{"formula": "stannite Cu2ZnGeSe4", "sg": "I-42m", "case": "Ge on Zn's site", "xc": "r2SCAN with HSE06 band edges", "remark": "further charges may be stable", "zero-phonon energy for hole capture at a centre of charge 0 [eV]": 0.43, "relaxation energy for hole capture in charge state 0 [eV]": 0.19, "average vibrational quantum for hole capture by a center of charge 0 [meV]": 20, "lower limit on the Huang–Rhys factor for hole capture by a center of charge 0": 9.4, "ΔE_b (classical, nonradiative hole capture, q = 0) [eV]": 0.08, "luminescence peak if a centre of charge 0 captures a hole radiatively [eV]": 0.24}
{"formula": "rutile TiO2", "sg": "P42/mnm", "case": "As on O's site", "xc": "r2SCAN with HSE06 band edges", "remark": "further charges may be stable", "zero-phonon energy for hole capture at a centre of charge -1 [eV]": 2.47, "relaxation energy for hole capture in charge state -1 [eV]": 0.90, "average vibrational quantum for hole capture by a center of charge -1 [meV]": 42, "lower limit on the Huang–Rhys factor for hole capture by a center of charge -1": 21.5, "ΔE_b (classical, nonradiative hole capture, q = -1) [eV]": 0.69, "luminescence peak if a centre of charge -1 captures a hole radiatively [eV]": 1.58}
{"formula": "Ca3WO6", "sg": "R-3", "case": "Li on Ca's site", "xc": "r2SCAN with HSE06 band edges", "E_ZPL (electron capture, initial charge 0) [eV]": 3.28, "lattice reorganization energy λ (e⁻ capture, initial q = 0) [eV]": 1.44, "average phonon energy for electron capture in charge state 0 [meV]": 55, "lower-bound estimate of the Huang–Rhys parameter S for electron trapping in charge state 0": 26.0, "classical nonradiative multiphonon (NMP) barrier for electron capture in charge state 0 [eV]": 0.59, "E_em (radiative e⁻ capture, initial charge 0) [eV]": 1.85}
{"formula": "wurtzite AlN", "sg": "P63mc", "case": "Sb on Al's site", "xc": "r2SCAN with HSE06 band edges", "zero-phonon energy for hole capture at a centre of charge +1 [eV]": 3.20, "relaxation energy for hole capture in charge state +1 [eV]": 0.87, "average vibrational quantum for hole capture by a center of charge +1 [meV]": 78, "lower limit on the Huang–Rhys factor for hole capture by a center of charge +1": 11.2, "ΔE_b (classical, nonradiative hole capture, q = +1) [eV]": 1.55, "luminescence peak if a centre of charge +1 captures a hole radiatively [eV]": 2.33}
{"formula": "SrAl4O7", "sg": "C2/c", "case": "Sm_Sr", "xc": "r2SCAN with HSE06 band edges", "remark": "further charges may be stable", "zero-phonon energy for hole capture at a centre of charge 0 [eV]": 4.99, "relaxation energy for hole capture in charge state 0 [eV]": 0.92, "average vibrational quantum for hole capture by a center of charge 0 [meV]": 65, "lower limit on the Huang–Rhys factor for hole capture by a center of charge 0": 14.1, "ΔE_b (classical, nonradiative hole capture, q = 0) [eV]": 4.46, "luminescence peak if a centre of charge 0 captures a hole radiatively [eV]": 4.06}
{"formula": "Zn4P6N12S", "sg": "I-43m", "case": "Nd on Zn's site", "xc": "r2SCAN with HSE06 band edges", "zero-phonon energy for hole capture at a centre of charge 0 [eV]": 4.63, "relaxation energy for hole capture in charge state 0 [eV]": 1.01, "average vibrational quantum for hole capture by a center of charge 0 [meV]": 50, "lower limit on the Huang–Rhys factor for hole capture by a center of charge 0": 20.0, "ΔE_b (classical, nonradiative hole capture, q = 0) [eV]": 3.25, "luminescence peak if a centre of charge 0 captures a hole radiatively [eV]": 3.62}
{"formula": "Cu2CdGeSe2S2", "sg": "Fmm2", "case": "V_Ge", "xc": "r2SCAN with HSE06 band edges", "E_ZPL (electron capture, initial charge +2) [eV]": 0.78, "lattice reorganization energy λ (e⁻ capture, initial q = +2) [eV]": 0.28, "average phonon energy for electron capture in charge state +2 [meV]": 23, "lower-bound estimate of the Huang–Rhys parameter S for electron trapping in charge state +2": 12.5, "classical nonradiative multiphonon (NMP) barrier for electron capture in charge state +2 [eV]": 0.21, "E_em (radiative e⁻ capture, initial charge +2) [eV]": 0.49}
{"formula": "Sr6Sc2Al4O15", "sg": "C2", "case": "Sr on Sc's site", "xc": "r2SCAN with HSE06 band edges", "E_ZPL (electron capture, initial charge 0) [eV]": 4.34, "lattice reorganization energy λ (e⁻ capture, initial q = 0) [eV]": 1.53, "average phonon energy for electron capture in charge state 0 [meV]": 58, "lower-bound estimate of the Huang–Rhys parameter S for electron trapping in charge state 0": 26.4, "classical nonradiative multiphonon (NMP) barrier for electron capture in charge state 0 [eV]": 1.28, "E_em (radiative e⁻ capture, initial charge 0) [eV]": 2.80}